GdTeO₃F in P2₁/m; r2SCAN; nearest-neighbour Te–O distance: 1.84 Å; nearest-neighbour Gd–F distance: 2.24 Å
V₂YYbO₈ in I4̄m2; r2SCAN; nearest-neighbour V–O distance: 1.70 Å; nearest-neighbour Yb–O distance: 2.28 Å; nearest-neighbour Y–O distance: 2.29 Å
SnU₂Tl₂Se₆ in C2/m; r²SCAN+rVV10; nearest-neighbour U–Se distance: 2.82 Å; nearest-neighbour Sn–Se distance: 3.00 Å; nearest-neighbour Tl–Se distance: 3.26 Å
Sn₇Ni₅ in I4mm; r2SCAN; nearest-neighbour Ni–Sn distance: 2.50 Å
Ba3WO5Br2 in Cmcm; r2SCAN; nearest-neighbour W–O distance: 1.74 Å; nearest-neighbour Ba–O distance: 2.63 Å; nearest-neighbour Ba–Br distance: 3.26 Å
Bi₄Zn₂Ba₃ in C2/m; r²SCAN+rVV10; nearest-neighbour Zn–Bi distance: 2.86 Å; nearest-neighbour Ba–Bi distance: 3.42 Å
USr₂K₂Se₆ in C2/m; r²SCAN+rVV10; nearest-neighbour U–Se distance: 2.70 Å; nearest-neighbour Sr–Se distance: 3.07 Å; nearest-neighbour K–Se distance: 3.27 Å
MoZr₂ in C2/m; r2SCAN; nearest-neighbour Zr–Mo distance: 2.78 Å
Zn₂KCs₃F₉ in P3̄m1; r2SCAN; nearest-neighbour Zn–F distance: 1.94 Å; nearest-neighbour K–F distance: 2.54 Å; nearest-neighbour Cs–F distance: 3.01 Å
CrLiP₂S₇ in C2; r²SCAN+rVV10; nearest-neighbour P–S distance: 2.01 Å; nearest-neighbour Cr–S distance: 2.39 Å; nearest-neighbour Li–S distance: 2.44 Å
NbInO₃ in R3̄; r2SCAN; nearest-neighbour Nb–O distance: 1.91 Å; nearest-neighbour In–O distance: 2.44 Å
MnSrGe in P4/nmm; r2SCAN; nearest-neighbour Mn–Ge distance: 2.67 Å; nearest-neighbour Sr–Ge distance: 3.25 Å